{"compound": "LuRhF7", "space_group": "P21", "method": "r2SCAN", "electron band mass [m0]": 21.00}
{"compound": "monoclinic HgCdMg2S3Se", "space_group": "Pm", "method": "EV93", "electron band mass [m0]": 0.23}
{"compound": "monoclinic C11H10AgN3O3", "space_group": "P2/c", "method": "r²SCAN+rVV10", "electron band mass [m0]": 3.20}
{"compound": "triclinic C8H10N2OS", "space_group": "P-1", "method": "r²SCAN+rVV10", "electron band mass [m0]": 2.80}